DFT results

MgGaF5 (C2221, orthorhombic), interstitial magnesium
functional: hybrid DFT (HSE06)
remark: further charges may be stable
(+/2+) thermodynamic transition level above the valence band edge: 6.88 eV
(+/2+) thermodynamic transition level below the conduction band edge: 1.45 eV

LaZn3Si (I4mm, tetragonal), at the lattice parameters of LaZn3Al
functional: DFT-PBEsol
ρ(300 K): 23.6 μΩ cm

MgO (Fm-3m, cubic), nitrogen substituting for oxygen
functional: r2SCAN with HSE06 band edges
0–0 transition energy for electron capture starting from charge state 0: 3.91 eV
average phonon energy for electron capture in charge state 0: 72 meV
peak photon energy emitted if electron capture by the 0 charge state is radiative: 2.76 eV

AgInSe2 (R-3m, rhombohedral), calcium substituting for indium, 25% Ca substitution
functional: DFT (r2SCAN)
cell length a: 4.039 Å
lattice parameter c: 19.52 Å
average of the 6 shortest interatomic distances from the doping site: 2.908 Å
ΔV/V (per-atom volumes): 1.850 %

CaWO4 (C2/c, monoclinic), barium substituting for calcium, substitution level 1/4
functional: HISS
computed maximum bandgap in the neighbourhood of the Fermi energy: 6.830 eV
computed HOMO-LUMO energy gap ΔE_HL: 6.830 eV

Ti2NbCu2Zn2 (C2/m, monoclinic)
functional: DFT (r2SCAN)
electric field gradient V_zz at Ti: 1.39 ×10²¹ V/m²
electric field gradient asymmetry η at the titanium nucleus: 0.79
Ti quadrupolar coupling constant C_Q (absolute value): 8.30 MHz
highest zero-field quadrupole resonance frequency of the Ti nuclei: 1.66 MHz
electric field gradient V_zz at Nb: 1.77 ×10²¹ V/m²
electric field gradient asymmetry η at the niobium nucleus: 0.89

RbSbS2 (P-1, triclinic), electron trapped by its own lattice distortion
functional: r2SCAN+rVV10
remark: the carrier may be free
trapping energy E_trap: 0.44 eV
level position below the CBM: 1.17 eV
lattice distortion energy: 0.73 eV

In3SbTe6 (P21/m)
functional: r2SCAN shifted to the HSE06 gap with spin–orbit coupling
long-wavelength refractive index: 4.53
ε_inf: 20.6
index of refraction at 589 nm: 4.00
Δn (long-wavelength limit): 0.561
589 nm birefringence: 0.474
direct absorption onset at α = 1 μm⁻¹: 0.50 eV